Simulation summary

formula	symmetry	functional	result	observed
MgAu2Ga	P63/mmc	r2SCAN	electrical resistivity along the a axis at 300 K 6.7 μΩ·cm; ρc(300 K) 19 μΩ·cm	-
Pt2Te3	R-3m	r2SCAN	electrical resistivity along the a axis at 300 K 20 μΩ·cm; ρc(300 K) 75 μΩ·cm	-
HfMn6Ge6	P6/mmm	PBEsol	electrical resistivity along the a axis at 300 K 76 μΩ·cm; ρc(300 K) 80 μΩ·cm	-
Cu3Ag	Pmma	r2SCAN	electrical resistivity along the a axis at 300 K 2.3 μΩ·cm; 300 K resistivity in the b direction 2.2 μΩ·cm; ρc(300 K) 2.5 μΩ·cm	-
NiPdAs	P-62m	r2SCAN	electrical resistivity along the a axis at 300 K 40 μΩ·cm; ρc(300 K) 37 μΩ·cm	-
PrRhIn	P-62m	r2SCAN	electrical resistivity along the a axis at 300 K 92 μΩ·cm; ρc(300 K) 49 μΩ·cm	-
LaPt5	P6/mmm	r2SCAN	electrical resistivity along the a axis at 300 K 31 μΩ·cm; ρc(300 K) 14 μΩ·cm	-
delta-AuSn	P63/mmc	PBEsol + SOC	electrical resistivity along the a axis at 300 K 11 μΩ·cm; ρc(300 K) 15 μΩ·cm	resistivity 11.1 μΩ cm (298 K), resistivity 8 μΩ cm (298 K)
sudburyite (PdSb)	-	r2SCAN	electrical resistivity along the a axis at 300 K 14 μΩ·cm; ρc(300 K) 16 μΩ·cm	-
SrAlSi	P-6m2	r2SCAN	electrical resistivity along the a axis at 300 K 40 μΩ·cm; ρc(300 K) 110 μΩ·cm	-